DFT results

We ran r2SCAN+rVV10 on C₁₄H₁₇N₃O₄ (P1̄) and found that its electron occupation of the 2p subshell per nitrogen atom is 3.4 and its VBM-referenced center of mass of the occupied N 2p partial DOS is -4.83 eV.
When Ni2CoGe (F-43m) is calculated with DFT-PBEsol (remark: doubtful), the DOS within ~0.2 eV of EF is 1.151 states/eV per atom.
We ran DFT-r2SCAN on La2PdGe3 (Pmm2) and found that its CIELAB lightness is 76, its a* value is 0.00, its CIELAB b* is 3 and its metric chroma C*ab is 3.
When Ti₅IrPt₄ (P4/mmm) is calculated with DFT-r2SCAN, the density of states at the Fermi energy is 0.64 per eV per atom.
We ran DFT-HSE06 on the (001) surface of Ba2MnO3 (C2/c) (ending in O over Ba, from the bulk band edges) and found that its E_vac − E_CBM is 0.6 eV.
When P63mc GaN(11-20) on R-3c Fe2O3(01-12) is calculated with r2SCAN+rVV10 with HSE06 band edges, the VBO (GaN relative to Fe₂O₃) is 0.369 eV and the CBO (GaN relative to Fe₂O₃) is 0.125 eV.
When a (112) slab of Ti₅O₂ (C2/c) is calculated with DFT-r2SCAN, the γ_surf is 2.0 J/m².
We ran r2SCAN+rVV10 on Pb₃I₄Br₂ (R3̄m) and found that its volume is 40 Å³/atom.
When sylvite (muriate of potash) is calculated with RPBE, the c33 is 26.4 GPa, the c44 is 6.6 GPa and the c66 is 6.6 GPa. Experimentally, it has a C44 of 6.2 GPa (rock-salt, single crystal, 293 K).
When Zn2Pb3S3Se2 (R-3m) is calculated with DFT-r2SCAN, the density is 7.205 g/cc, the mean distance to the closest neighbouring atom is 2.779 Å, the a-axis length is 4.000 Å, the c-axis lattice parameter is 50.21 Å and the average Zn-site bond length (6 nearest neighbors) is 2.678 Å.
We ran r2SCAN+U on Na₂MgCrF₇ (Imma) and found that its energy above the convex hull is 0.0 meV per atom and its density is 3.15 g/cc.
We ran r2SCAN+rVV10 on La₂MgS₄ (Pnma) (absolute temperature 600 K) and found that its single-grain lattice thermal conductivity κl (a axis, 100 nm grain) is 0.75 W/m·K, its lattice contribution to the thermal conductivity along b within one grain of size 100 nm is 1.3 W/m·K and its grain-interior phonon thermal conductivity parallel to c at 100 nm grain size is 0.99 W/m·K.
When holes in YP₅ (yttrium pentaphosphide) (P2₁/m) is calculated with HSE06 + SOC, the max. power factor/τ (T = 300 K) is 4.7 ×10¹⁰ W/(m K² s) and the max. power factor/τ (T = 600 K) is 14 ×10¹⁰ W/(m K² s).
When KCuNpS₃ (Cmcm) is calculated with DFT-r2SCAN, the mean Bader basin volume V_Bader of K is 21.3 Å³, the mean Bader basin volume V_Bader of Cu is 13.3 Å³, the mean Bader basin volume V_Bader of Np is 18.8 Å³ and the mean Bader basin volume V_Bader of S is 29.8 Å³.
We ran r2SCAN+DMFT at 600 K with U = 8.5 eV and a fixed double counting, paramagnetic on CaNi₂P₄ (Fddd) (u: 8.5, double counting: fixed, bands: r2scan, kelvin: 600) and found that its Eg (DMFT, paramagnetic) is 0.0 eV and its ratio of the DMFT effective mass to the band mass is 1.14.
We ran r2SCAN+rVV10 with HSE06 band edges on Pm-3m NdHg(100) on I4/mmm Bi2O2Te(112) (remark: this method failed a lab check: a barrier's change between two metals on one substrate; 4f levels left out) and found that its hole Schottky barrier is 0.672 eV.
When BiCuP₂Se₆ (R3̄) is calculated with r2SCAN shifted to the HSE06 gap + SOC, the calculated offset of the absorption onset above the band gap is 0.22 eV, the absorption threshold for vertical transitions at α = 10 μm⁻¹ is 2.15 eV, the optical absorption coefficient for vertical transitions at a wavelength of 589 nm is 6.5 per μm and the ideal solar cell efficiency for a 0.5 μm thick absorber with direct absorption only is 20.7 %.
When a (100) slab of Sr₂Nb₅O₉ (P4/mmm) (terminated by Nb₄O₅ over Sr₂NbO₄) is calculated with DFT-r2SCAN, the work function φ is 2.8 eV.
We ran DFT-HSE06 on C15H14N4O (P-1) and found that its calculated band gap is 4.4 eV.
We ran DFT-r2SCAN on a (0001) slab of PbSnS₂ (R3̄m) (remark: perhaps lowered by a distortion) and found that its γ_surf is 0.2 J/m².
We ran r2SCAN+rVV10 on ZnIn₂Se₄ (zinc indium selenide) (I4̄) and found that its Vzz(Zn) is -0.40 ×10²¹ V/m², its (Vxx − Vyy)/Vzz at the Zn site is 0.00, its modulus of the zinc nuclear quadrupole coupling e²Qq/h is 1.18 MHz, its max. NQR freq. (Zn) is 0.355 MHz, its Vzz(Se) is -17.4 ×10²¹ V/m² and its (Vxx − Vyy)/Vzz at the Se site is 0.37.
We ran DFT-r2SCAN on Sb₂Te₃ (diantimony tritelluride) (R3̄c) (uniaxial strain ε = -2% along [11̄00]) (remark: doubtful: the cells may differ in a second way, such as a distortion that only some of them made, so their differences needn't come from the stated change) and found that its minimum first-shell distance around Sb is 2.872 Å.
When Mo₄Al (I4/m) is calculated with DFT-r2SCAN, the modulus of elasticity in shear is 114 GPa, the Young's modulus E is 294 GPa, the Poisson's ratio σ is 0.29, the density is 8.85 g/cc, the modulus of hydrostatic compression is 233 GPa and the universal anisotropy factor AU is 0.05.
We ran DFT-r2SCAN on MnCoGe₄ (I4/m) and found that its elastic tensor component C16 is 5.5 GPa.